First-principles data

We ran PBE+D3(BJ) on triclinic PtSSe [P1] and found that its cell volume (Z = 4) is 224.0 Å³. When Sc4As3Te [Cmmm] is calculated with MS-B86bl, the cell volume (Z = 2) is 351.6 Å³ and the volume per atom is 21.97 Å³. When monoclinic Mg₄Se₃Te [Cm] is calculated with r2SCAN, the volume of the conventional unit cell (16 atoms) is 448.7 Å³. We ran r2SCAN on orthorhombic GaAlAs₂ [Pmn2₁] and found that its cell volume V is 182.6 Å³, its number of formula units Z is 2 and its volume per atom is 22.82 Å³.